DFT results

[r²SCAN+D3(BJ)-ATM] PtRbO6Br (#149): unit-cell volume = 139.4 Å³, number of formula units Z = 1
[LDA] ZrIrAgAl (F-43m): unit-cell volume = 259.7 Å³, number of formula units Z = 4